Computed values

With r²SCAN+rVV10, we obtain for monoclinic C₄H₁₀Cl₂NOP (space group P2₁/c, no. 14) a conduction-band effective mass of 18.00 m0.